DFT results

r2SCAN gives tetragonal LaNiGe3 in I4mm a unit cell volume of 188.0 Å³, a number of formula units Z of 2 and a volume per atom of 18.80 Å³.
RPBE predicts that cubic Al2PAs in F-43m has a unit cell volume (64 atoms) of 1451 Å³ and a volume per atom of 22.67 Å³.
PBEsol gives monoclinic Hf3Zr5S4 in Cm a unit cell volume (24 atoms) of 464.2 Å³.
r2SCAN predicts that triclinic GaSi2PO2N4 in P1 has a unit cell volume of 121.5 Å³ and a number of atoms in the cell of 10.
r2SCAN gives Tl2Ag7Zn16Al7Te32 in Cm a unit cell volume of 3864 Å³, a number of formula units Z of 2 and a volume per atom of 30.19 Å³.
LDA predicts that SiGe in P63/mmc has a unit cell volume of 68.97 Å³ and a number of formula units Z of 2.
BEEF-vdW predicts that hexagonal YAgO2 in P6_3/mmc has a unit cell volume of 136.9 Å³, a number of formula units Z of 2 and a volume per atom of 17.11 Å³.
r²SCAN+rVV10 predicts that Sr2LaTe3 in P-3m1 has a unit cell volume (Z = 1) of 213.7 Å³ and a volume per atom of 35.61 Å³.
SOGGA predicts that tetragonal Ti3In in P4/mmm has a unit cell volume of 69.89 Å³ and a number of formula units Z of 1.
PBEsol gives rhombohedral MoSiC2 in R3m a unit cell volume (hexagonal axes) of 547.3 Å³ and a number of atoms in the cell of 48.
SOGGA11 gives orthorhombic Hg2Cd3Se4Te in Imm2 a unit cell volume (20 atoms) of 666.4 Å³ and a volume per atom of 33.32 Å³.
PBEsol predicts that LiZrRuP in F-43m has a unit cell volume of 221.1 Å³, a number of formula units Z of 4 and a volume per atom of 13.82 Å³.
EAM (force field) gives β-TiCu3 a unit cell volume (Z = 2) of 106.2 Å³ and a volume per atom of 13.27 Å³.
PBEsol gives triclinic TeS in P1 a unit cell volume of 156.7 Å³ and a number of atoms in the cell of 6.
r²SCAN+rVV10 gives orthorhombic Ir2NiCoAl4 in Cmmm a unit cell volume (16 atoms) of 198.9 Å³ and a volume per atom of 12.43 Å³.
HSE06 gives monoclinic Sc2IrO5 in C2/c a unit cell volume of 372.8 Å³ and a number of formula units Z of 4.
r²SCAN+rVV10 predicts that orthorhombic TeO2 in P2_12_12_1 has a unit cell volume (12 atoms) of 174.5 Å³.
WC gives orthorhombic PbCd2S3 in Cmmm a unit cell volume of 294.8 Å³ and a number of formula units Z of 2.
PBEsol predicts that Hf2Co2H in Cmce has a unit cell volume of 250.4 Å³ and a number of formula units Z of 4.
r2SCAN gives pyrite PtP2 a unit cell volume (12 atoms) of 187.4 Å³.
PBEsol predicts that monoclinic Cd2Ge2As3P in C2 has a unit cell volume of 387.4 Å³ and a number of atoms in the cell of 16.
LDA gives WCuPtNi in I-4m2 a unit cell volume of 101.6 Å³ and a number of atoms in the cell of 8.
r²SCAN+U gives K3CoF6 in C2/m a unit cell volume of 662.4 Å³ and a number of formula units Z of 4.
r2SCAN gives cubic Cs2TiF6 in Fm-3m a unit cell volume (Z = 4) of 737.6 Å³.